DFT results

crystal & space group & method & result \\
\hline
InScN₂ & P3̄m1 & PBEsol & unit cell volume 141.7 Å³; number of atoms in the cell 12 \\
Sb₂S₂Te & R3̄m & r2SCAN+D4 & unit cell volume (hexagonal axes, Z = 3) 405.4 Å³ \\
PtTi₃ & Pm3̄m & EAM (force field) & unit cell volume 67.70 Å³; number of atoms in the cell 4; volume per atom 16.93 Å³ \\
Ag₃NiCo₂ & P3m1 & PBEsol & unit cell volume 82.23 Å³; number of atoms in the cell 6; volume per atom 13.71 Å³ \\